First-principles data

| Formula | Symmetry | System | Functional | Median phonon mean free path for heat conduction [nm] | Thermal-conductivity-weighted median phonon group velocity [km s⁻¹] | Median phonon scattering time for heat-carrying modes [ps] |
|---|---|---|---|---|---|---|
| rhombohedral CoTiF6 | R-3, #148 | at a temperature of 600 K | r2SCAN+U | 4.2 | 2.7 | 1.5 |